According to HSE06, Cu3AsSe3S (Cm) has a theoretical VBM–CBM gap of 0.00 eV. At the r2SCAN+rVV10 level, DySBr (Pmmn) (at T = 600 K) shows a cutoff frequency for 50% of the phonon heat transport in 100 nm grains of 57 cm⁻¹ and a cutoff frequency for 90% of the phonon heat transport in 100 nm grains of 230 cm⁻¹. At the revPBE+D3 level, rocksalt CeS shows a magnetization M of 0.00 μB/atom. According to r2SCAN+rVV10, K6YZr4Se10 (R-3m) has an interlayer slip barrier per unit area of 0.20 meV/Å^2 and an interlayer sliding barrier (at the harder gap if there are two) of 0.20 meV/Å^2. According to HSE06, T-YTaO4(001) surface (2 O termination above YTa, from the bulk band edges) has a valence band maximum below the vacuum level of 8.60 eV. According to r²SCAN, W8Cr (I4/mmm) has an average interband dielectric loss factor ε″ over the 800–2500 nm band of 27. At the r²SCAN level, Pd6Sn2Sb (P-62m) shows a shear modulus μ of 35.9 GPa, an elastic modulus of 99.1 GPa, a Poisson's ratio σ of 0.38, a crystal density of 10.7 g/cc, a B of 130 GPa and a universal anisotropy index A^U of 1.2. According to GGA-PBEsol, ZrTi2VN4 (R3m) has a lowest zone-centre optic mode frequency (negative when imaginary) of 148.1 cm⁻¹. At the r²SCAN level, BaRhAg2In4 (R-3m) shows an imaginary part of the dielectric constant due to interband transitions at 3 eV of 12 and an imaginary part of the dielectric constant due to interband transitions at 5 eV of 5.9. According to WC, TaSi2C3 (P3m1) has an average DOS within approximately ±0.2 eV of the Fermi level of 0.410 states/eV per atom. At the r2SCAN+U level, the (001) surface of Sr3Fe2O5Cl2 (I4/mmm) (ending in Cl over Sr) shows a surface energy γ of 0.12 J m-2. At the r2SCAN+SOC level, LiVMoF6 (P-31c) shows a MCA constant of 0.11 MJ/m³, a magnetocrystalline energy of 0.037 meV per magnetic atom and a spin magnetization μ₀M of 0.67 T. At the r2SCAN+SOC level, Zr3Co8Ga (R3m) shows a magnetic hardness parameter of 0.69, a theoretical (BH)_max of 88 kJ/m³ and a spin magnetization μ₀M of 0.67 T. At the r²SCAN level, TlLa2InO6 (P21/c) shows a V_zz at the In nucleus of -2.65 ×10²¹ V/m², an EFG asymmetry parameter η at the In site of 1, a magnitude of the In quadrupole coupling constant of 49.4 MHz and a max. NQR freq. (In) of 7.53 MHz. At the r²SCAN level, substitutional Sn on the Ga site at the As-terminated Al(001)/GaAs(001) interface (1.56×10¹⁴ cm⁻²) (remark: the Fermi level reaches a band edge; an idealized interface; this method failed its lab check on Si and Ge) shows an n-type SBH of 0.00 eV and a φ_B,p of 0.96 eV. According to r²SCAN, ZrPtIn5 (P4/mmm) has a V_zz at the Zr nucleus of -2.22 ×10²¹ V/m², an EFG asymmetry parameter η at the Zr site of 0.00, a magnitude of the Zr quadrupole coupling constant of 9.46 MHz and a max. NQR freq. (Zr) of 2.84 MHz.